Computed values

At the r2SCAN+rVV10 level, NbS4 (C2/c) shows an elastic constant (C44) of 8.8 GPa, an elastic constant (C55) of 28.4 GPa, an elastic constant (C66) of 7.7 GPa, an elastic constant (C15) of 40.6 GPa, an elastic constant (C25) of -0.2 GPa and an elastic constant (C35) of 11.4 GPa.